DFT results

cobalt aluminate spinel | rigid-ion Morse (force field) | cell volume V: 524.5 Å³ | number of atoms in the cell: 56 | volume per atom: 9.366 Å³
Mg3Sb2 (magnesium antimonide) (C2/m, no. 12) | PET-OMAD-S (machine-learned potential) | cell volume V (Z = 2): 257.0 Å³ | volume per atom: 25.70 Å³
Nb2Co (I4/mcm) | HSE06 | cell volume V (Z = 4): 182.1 Å³
SrYTi2O6 (Pmn21) | r²SCAN | cell volume V (Z = 2): 233.6 Å³ | volume per atom: 11.68 Å³
Al7Cu16Sm6 (Cm, no. 8) | r²SCAN | cell volume V (58 atoms): 954.1 Å³
Al3Pd4 (Immm, no. 71) | optB88-vdW | cell volume V (14 atoms): 212.2 Å³
TlCaCo2Cl8 (P-1) | r²SCAN+U+rVV10 | cell volume V (Z = 1): 310.3 Å³ | volume per atom: 25.86 Å³
Bi2CuNi3 (P-6m2, no. 187) | r²SCAN | cell volume V (Z = 1): 95.30 Å³ | volume per atom: 15.88 Å³
Ag2Pd3Zn (P4/mmm) | PBEsol | cell volume V (Z = 1): 89.60 Å³
V2SnO4 (P2_1/c, no. 14) | r²SCAN+U+rVV10 | cell volume V: 354.2 Å³ | number of formula units Z: 4
HfZr2CN2 (I4mm) | r²SCAN | cell volume V (12 atoms): 146.9 Å³
C14H22I2N2O4PtS2 (P-1, no. 2) | r²SCAN+rVV10 | cell volume V (Z = 1): 529.2 Å³